crystal	symmetry	case	theory	result
orthorhombic holmium hafnium sulfide (Ho2HfS5)	Pnma	T/K = 600	r2SCAN	frequency below which heat is carried in 100 nm grains (50%) 49 cm-1; frequency below which heat is carried in 100 nm grains (90%) 126 cm-1
monoclinic CCs3O8V	Cm	T/K = 300	r2SCAN	frequency below which heat is carried in 100 nm grains (50%) 28 cm-1; frequency below which heat is carried in 100 nm grains (90%) 72 cm-1
ZrRhSb	F-43m	at 300 K	r2SCAN	frequency below which heat is carried in 100 nm grains (50%) 104 cm-1; frequency below which heat is carried in 100 nm grains (90%) 170 cm-1
monoclinic sodium tellurite (Na2TeO3)	P21/c	T/K = 300	r2SCAN	frequency below which heat is carried in 100 nm grains (50%) 54 cm-1; frequency below which heat is carried in 100 nm grains (90%) 154 cm-1
NZP-type O24P6SrTi4	-	T/K = 300	r2SCAN	frequency below which heat is carried in 100 nm grains (50%) 128 cm-1; frequency below which heat is carried in 100 nm grains (90%) 398 cm-1
triclinic O10Te2V2Zn	P-1	T/K = 300	r2SCAN	frequency below which heat is carried in 100 nm grains (50%) 72 cm-1; frequency below which heat is carried in 100 nm grains (90%) 393 cm-1
cubic CrSbTe	P213	T/K = 600	r2SCAN	frequency below which heat is carried in 100 nm grains (50%) 61 cm-1; frequency below which heat is carried in 100 nm grains (90%) 90 cm-1
tetragonal strontium gallium aluminum selenide (SrGaAlSe4)	P4/nbm	T/K = 300	r²SCAN+rVV10	frequency below which heat is carried in 100 nm grains (50%) 56 cm-1; frequency below which heat is carried in 100 nm grains (90%) 147 cm-1
monoclinic calcium zinc phosphide (Ca3Zn2P4)	C2/m	T/K = 600	r2SCAN	frequency below which heat is carried in 100 nm grains (50%) 75 cm-1; frequency below which heat is carried in 100 nm grains (90%) 181 cm-1
rhombohedral H2HfTe	R3m	T/K = 300	r2SCAN	frequency below which heat is carried in 100 nm grains (50%) 85 cm-1; frequency below which heat is carried in 100 nm grains (90%) 143 cm-1
orthorhombic barium fluoride	Pnma	T/K = 300	r2SCAN	frequency below which heat is carried in 100 nm grains (50%) 54 cm-1; frequency below which heat is carried in 100 nm grains (90%) 175 cm-1
BaCa2Bi2	P-3m1	at 300 K	r²SCAN+rVV10	frequency below which heat is carried in 100 nm grains (50%) 44 cm-1; frequency below which heat is carried in 100 nm grains (90%) 69 cm-1
pyrite-type zinc disulfide	-	T/K = 300	r2SCAN	frequency below which heat is carried in 100 nm grains (50%) 63 cm-1; frequency below which heat is carried in 100 nm grains (90%) 186 cm-1
inverse spinel copper cobaltite	Imma	T/K = 300	r²SCAN+U	frequency below which heat is carried in 100 nm grains (50%) 120 cm-1; frequency below which heat is carried in 100 nm grains (90%) 285 cm-1
Li2SnF6	P42/mnm	at 300 K	r2SCAN	frequency below which heat is carried in 100 nm grains (50%) 72 cm-1; frequency below which heat is carried in 100 nm grains (90%) 223 cm-1
orthorhombic calcium niobium tungsten nitride (Ca2NbWN5)	Cmc21	T/K = 300	r2SCAN	frequency below which heat is carried in 100 nm grains (50%) 88 cm-1; frequency below which heat is carried in 100 nm grains (90%) 231 cm-1
Li8GeO6	P63cm	at 600 K	r2SCAN	frequency below which heat is carried in 100 nm grains (50%) 91 cm-1; frequency below which heat is carried in 100 nm grains (90%) 206 cm-1
orthorhombic barium gold phosphide (BaAu2P4)	Fddd	T/K = 300	r2SCAN	frequency below which heat is carried in 100 nm grains (50%) 110 cm-1; frequency below which heat is carried in 100 nm grains (90%) 230 cm-1
tetragonal AsFSrZn	P4/nmm	T/K = 300	r2SCAN	frequency below which heat is carried in 100 nm grains (50%) 68 cm-1; frequency below which heat is carried in 100 nm grains (90%) 228 cm-1
PbCl2-type thorium disulfide	Pnma	T/K = 600	r2SCAN	frequency below which heat is carried in 100 nm grains (50%) 51 cm-1; frequency below which heat is carried in 100 nm grains (90%) 217 cm-1
cubic bismuth rhodium sulfide (BiRhS)	P213	T/K = 300	r2SCAN	frequency below which heat is carried in 100 nm grains (50%) 58 cm-1; frequency below which heat is carried in 100 nm grains (90%) 93 cm-1
MgFeP4O12	C2/c	at 600 K	r²SCAN+U	frequency below which heat is carried in 100 nm grains (90%) 515 cm-1
orthorhombic magnesium iron titanium oxide (MgFeTi4O10)	Amm2	T/K = 300	r²SCAN+U	frequency below which heat is carried in 100 nm grains (50%) 96 cm-1; frequency below which heat is carried in 100 nm grains (90%) 326 cm-1
orthorhombic CaMgPSbSr	Cmc21	T/K = 300	r²SCAN+rVV10	frequency below which heat is carried in 100 nm grains (50%) 57 cm-1; frequency below which heat is carried in 100 nm grains (90%) 170 cm-1